First-principles data

cubic MnNiSn (space group #216) by r²SCAN => volume 17.1 Å³/atom
orthorhombic ordered Mg$_{0.25}$Cd$_{0.75}$Te (space group #38), Cd vacancy defect (Vac$_\text{Cd}$), site 2a at 0 0 0.5, in the growth that favours it most by r²SCAN+rVV10 with HSE06 band edges (remark: further charges may be stable) => formation energy with Fermi level in mid gap 1.30 eV